First-principles data

r2SCAN, with a core hole gives K2UO3(O2) (Immm) (element: O) an average O 1s binding energy (core-hole method) of 529.60 eV and a span of 1s XPS binding energies over all oxygen sites of 2.86 eV.